Computed values

According to r²SCAN, MnP-type RhSi has a magnetic moment per atom of 0.0 μB per atom. At the r2SCAN+rVV10 level, Bi2AlNa3 (space group Ibam) shows a magnetic moment per atom of 0.0 μB per atom.